Computed values

According to r2SCAN, AgGaO2 [I-42d] has a mean phonon frequency (Ag) of 71 cm-1, a mean phonon frequency (Ga) of 244 cm-1 and a mean phonon frequency (O) of 441 cm-1.
According to r2SCAN+U, K2UCl6 [P-1] has a mean phonon frequency (K) of 96 cm-1, a mean phonon frequency (U) of 96 cm-1 and a mean phonon frequency (Cl) of 142 cm-1.
According to r2SCAN+U, MgNiF4 [I41md, no. 109] has a mean phonon frequency (Mg) of 346 cm-1, a mean phonon frequency (Ni) of 239 cm-1 and a mean phonon frequency (F) of 316 cm-1.
At the r2SCAN+rVV10 level, Ca2SnSe3 [P-3m1, no. 164] shows a mean phonon frequency (Ca) of 175 cm-1, a mean phonon frequency (Sn) of 76 cm-1 and a mean phonon frequency (Se) of 120 cm-1.